First-principles data

- trigonal HgBi2 (P-3m1): r2SCAN+rVV10 volume of the conventional unit cell (3 atoms) 96.18 Å³
- InGa2AlO6 (P1): DFT-r2SCAN volume of the conventional unit cell 207.3 Å³, number of atoms in the cell 20
- monoclinic arsenic trioxide (P2_1/c): PBE+D3(BJ) volume of the conventional unit cell 651.9 Å³, number of formula units Z 8
- Li5Ca2Zn12 (R-3m): r2SCAN+rVV10 volume of the conventional unit cell (hexagonal axes, Z = 3) 903.4 Å³
- orthorhombic NbVRh2Pt2Zn2 (C222): SevenNet-l3i5 (machine-learned potential) volume of the conventional unit cell 238.4 Å³, number of formula units Z 2, volume per atom 14.90 Å³
- rhombohedral Cu5Sn (R32): DFT-r2SCAN volume of the conventional unit cell (hexagonal axes) 237.2 Å³, number of formula units Z 3
- W4Cu (I4/m): r2SCAN+SOC volume of the conventional unit cell (Z = 2) 152.5 Å³
- Rb2CoF4 (I4/mmm): DFT-r2SCAN volume of the conventional unit cell 233.7 Å³, number of formula units Z 2